Zr₃AlO in Pm3̄m
functional: r2SCAN meta-GGA
remark: the magnetic order is undecided
magnetic moment: 0.2 μB/atom